DFT results

MgCd2ZnS4 (space group Pm); DFT (LDA); unit-cell volume 176.1 Å³; number of formula units Z 1; volume per atom 22.02 Å³
VMoTaO₆ (space group No. 113); DFT (PBEsol); unit-cell volume 193.4 Å³; number of atoms in the cell 18
CdS (space group P63mc); PET-OMat-S+D3(BJ) (machine-learned potential); unit-cell volume (8 atoms) 201.6 Å³
EuIr₂Si₂ (space group No. 139); DFT (r2SCAN); unit-cell volume 170.9 Å³; number of formula units Z 2
HfWSi (space group Pnma); PET-MAD-S 1.6 (machine-learned potential); unit-cell volume (Z = 4) 197.3 Å³
SrIr₂Zn₉ (space group No. 141); DFT (r2SCAN); unit-cell volume (Z = 4) 772.3 Å³
NiSnPd₃Al (space group No. 187); DFT (r2SCAN); unit-cell volume 90.35 Å³; number of atoms in the cell 6
Ti₃In (space group No. 59); MACE-MPA-0 (machine-learned potential); unit-cell volume (8 atoms) 145.5 Å³
ScIn₃N₄ (space group No. 221); DFT (PBE); unit-cell volume 101.7 Å³; number of atoms in the cell 8
hcp Co; HSEsol; unit-cell volume (2 atoms) 20.96 Å³
NbGaF₆ (space group No. 149); SevenNet-0 (machine-learned potential) (remark: doubtful: it relaxed to a cell whose proportions differ from the given one's by over 8%); unit-cell volume (Z = 1) 152.0 Å³
SrNiO₂ (space group No. 227); r2SCAN+U; unit-cell volume 801.9 Å³; number of atoms in the cell 64
BaTiSi₃O₉ (space group No. 173); r2SCAN+rVV10; unit-cell volume (28 atoms) 391.2 Å³
MgNi₆As₃P (space group No. 187); MACE-MPA-0 (machine-learned potential); unit-cell volume (Z = 1) 144.4 Å³; volume per atom 13.12 Å³
NaSb₃O₄Br₂ (space group No. 38); DFT (r2SCAN); unit-cell volume (20 atoms) 363.2 Å³
Al₃Te₄ (space group No. 12); rev-vdW-DF2; unit-cell volume (Z = 2) 378.1 Å³